| formula | space group | system | method | remark | result | expt. |
|---|---|---|---|---|---|---|
| ordered Cd0.125Zn0.875Se | F-43m, No. 216 | - | DFT-r2SCAN | - | energy offset between the first and second valence bands 0.00 eV | - |
| AgMn2Ti3 | P4/mmm, No. 123 | - | DFT-r2SCAN | - | orbital-resolved DOS at EF for Ti 3d (eV⁻¹ per Ti atom) 0.53; orbital-resolved DOS at EF for Mn 3d (eV⁻¹ per Mn atom) 0.44; orbital-resolved DOS at EF for Ag 4d (eV⁻¹ per Ag atom) 0.081 | - |
| YZr5N6 | C2/m | - | DFT-r2SCAN | - | interband contribution to ε2 at 3 eV 0.74; interband contribution to ε2 at 5 eV 5.0 | - |
| Sc6SiTe5 | C2/m, No. 12 | - | DFT-r2SCAN | - | average partial charge on scandium by Bader partitioning 1.54 e; average partial charge on silicon by Bader partitioning -2.30 e; average partial charge on tellurium by Bader partitioning -1.39 e | - |
| TaHf2Se6 | C2/m, No. 12 | 2D sheet, 1 monolayer | r²SCAN+D3(BJ) | - | cleaving energy 0.4 J m⁻² | - |
| ZnMg2Si2 | P-1, No. 2 | - | DFT-r2SCAN | - | bare plasma frequency ωpl 3.24 eV; RMS Fermi velocity 6.41 ×10⁵ m/s; product of resistivity and mean free path 32.6 ×10⁻¹⁶ Ω m²; lowest free-carrier plasma energy 2.55 eV; largest intraband plasma frequency 3.96 eV; product of bulk resistivity and mean free path (ρ0λ) along the optimal axis 24.1 ×10⁻¹⁶ Ω m² | - |
| zinc-blende BeS | F-43m | +2% biaxial strain in the (110) plane | mBEEF | - | calculated lowest direct band-gap energy E_dir 6.065 eV | - |
| Rb2NbCl6 | Fm-3m | - | r²SCAN+rVV10 shifted to the HSE06 gap | - | n(0) 1.96; electronic contribution to the dielectric constant 3.84; refractive index at 589 nm 1.50; direct absorption edge (α = 1 μm⁻¹) 1.68 eV; calculated absorption onset relative to the band gap 0.21 eV; direct absorption edge (α = 10 μm⁻¹) 1.68 eV | - |
| GeAt4O12 | P-1, No. 2 | point defect Ge_At, chemical potentials from equilibrium with the compound's decomposition products, position 2i, (x, y, z) = (0.01, 0.72, 0.33) | r²SCAN with HSE06 band edges | - | defect formation enthalpy with the Fermi energy at midgap 1.91 eV | - |
| ordered Ta1.5Nb2.5Pt | Amm2, No. 38 | - | DFT-PBEsol | - | lowest zone-center optical phonon frequency (negative if imaginary) 47.40 cm-1 | - |
| Ti4InCu12Li3Te16 | I-43m, No. 217 | - | DFT-r2SCAN | - | V/N 26 Å^3/atom | - |
| MnMo4Ta5 | P4/mmm, No. 123 | - | DFT-r2SCAN | - | bare plasma frequency ωpl 6.59 eV; RMS Fermi velocity 7.44 ×10⁵ m/s; product of resistivity and mean free path 8.81 ×10⁻¹⁶ Ω m²; lowest free-carrier plasma energy 5.62 eV; largest intraband plasma frequency 7.03 eV; product of bulk resistivity and mean free path (ρ0λ) along the optimal axis 7.79 ×10⁻¹⁶ Ω m² | - |
| K3UCl6 | P21/c | - | r²SCAN+U | - | local magnetic moment on U 2.72 μB | - |
| CaFeSiO4·H2O | Cc | - | DFT-HSE06 | - | max. abs. magnetic moment per Fe atom (within atomic spheres) 3.35 μB | - |
| rock-salt BaSe | Fm-3m | at 600 K | r²SCAN+rVV10 | - | lattice thermal conductivity 4.1 W/m-K; isotopically pure lattice thermal conductivity 4.2 W/m-K; phonon thermal conductivity for a grain size of 100 nm 3.1 W/m-K; lattice thermal diffusivity 3.6 mm²/s; constant-volume volumetric heat capacity ρc_v 1.14 MJ/(m³ K); heat-capacity-weighted anharmonic linewidth-to-frequency ratio in percent 2.7 | - |
| Ge2SbTe4 | C2/m, No. 12 | - | r²SCAN+rVV10 | - | V/N 30 Å^3/atom | - |
| Cu2Ni3Ge | Cmmm, No. 65 | - | DFT-r2SCAN | - | calculated electronic band gap 0.0 eV | - |
| LaCr2Th2N6 | I4/mmm | (102) surface | DFT-PBEsol | - | surface energy σ 1.5 J m⁻² | - |
| Mg2Ir2B | Immm | - | DFT-r2SCAN | metallic, and in good metals electrons carry most of the heat | ratio of bulk modulus to shear modulus 2.83; compressional wave velocity 4.63 km s⁻¹; shear wave velocity 2.27 km s⁻¹; average acoustic velocity 2.55 km s⁻¹; θD 312 K; theoretical minimum κL 0.86 W/m-K | - |
| CsNa2Be6B5O15 | C2, No. 5 | - | DFT-HSE06 | - | calculated minimum direct band gap 6.19 eV; calculated band-gap energy (incl. SOC) 6.19 eV | - |
| Cd6ZnTe7 | R3m | neutral Cd vacancy (site 5 of 6), 42-atom cell | DFT-PBEsol | doubtful | calculated max. energy gap near EF 0.498 eV | - |
| HfSbSe4 | C2/m, No. 12 | - | r²SCAN+rVV10 | - | elastic stiffness constant C44 28.8 GPa; elastic stiffness constant C55 21.9 GPa; elastic stiffness constant C66 18.3 GPa; elastic stiffness constant C15 -6.8 GPa; elastic stiffness constant C25 -11.8 GPa; elastic stiffness constant C35 -26.5 GPa | - |
| Co3Ba2F10 | C2/m, No. 12 | - | r²SCAN+U | - | shear modulus 30.3 GPa; elastic modulus (E) 80.2 GPa; negative ratio of transverse to axial strain 0.32; theoretical density 5.17 g cm⁻³; modulus of hydrostatic compression 74.1 GPa; elastic anisotropy (universal index) 0.25 | - |
| L10 IrNb | - | +2% uniaxial deformation along [001], cell otherwise fixed | HSEsol | - | calculated electronic band gap 0.0 eV | unstrained IrNb (phase not stated): band gap = 0 eV (a metal, no gap) |